Simulation summary

compound, symmetry, functional, result
rhombohedral SrAg4Sb2, "R-3m, no. 166", rev-vdW-DF2, "unit-cell volume (hexagonal axes, Z = 3) 485.9 Å³; volume per atom 23.14 Å³"
tetragonal V9InSn2, "P4/mmm, no. 123", DFT (r2SCAN), unit-cell volume (Z = 1) 187.6 Å³